Calculated properties

Calculations on modderite (CoAs) with r2SCAN yield a rms displacement along one axis at 0 K (Co) of 0.041 Å and a rms displacement along one axis at 0 K (As) of 0.036 Å.